[LDA] FeSi2 in C2/m: conventional cell volume = 140.8 Å³, number of atoms in the cell = 12
[SevenNet-l3i5 (machine-learned potential)] TiTa3NbC5 (titanium tantalum niobium carbide) in #160: unit-cell volume (hexagonal axes, 30 atoms) = 332.6 Å³
[MACE-MPA-0 (machine-learned potential)] CdPbO2 in P21/m (remark: doubtful: it relaxed to a cell whose proportions differ from the given one's by over 8%): unit cell volume = 164.8 Å³, number of atoms in the cell = 8
[MACE-MPA-0 (machine-learned potential)] intermetallic Sc3RhNi2 in #123: cell volume V (6 atoms) = 97.63 Å³
[PBE+D3] C15 ScIr2 in #227: unit cell volume (24 atoms) = 394.8 Å³, volume per atom = 16.45 Å³
[SevenNet-0 (machine-learned potential)] SrInN (strontium indium nitride) in #129: unit-cell volume = 127.9 Å³, number of formula units Z = 2
[r2SCAN+rVV10] AcAlI in P-3m1: cell volume V = 216.4 Å³, number of atoms in the cell = 6, volume per atom = 36.07 Å³
[GGA-PBEsol] NaInCr2O8 (sodium indium chromium oxide) in #12: unit cell volume = 347.9 Å³, number of atoms in the cell = 24, volume per atom = 14.50 Å³